{"compound": "TiCu5(331) surface", "space_group": "No. 216", "method": "r²SCAN", "surface energy γ [J m⁻²]": 1.8}
{"compound": "IrPdCuSn", "space_group": "No. 216", "system": "119Sn Mössbauer spectrum", "method": "r²SCAN", "Sn isomer shift relative to CaSnO3 or SnO2 [mm/s]": 1.21, "Sn Mössbauer ΔEQ [mm/s]": 0.00}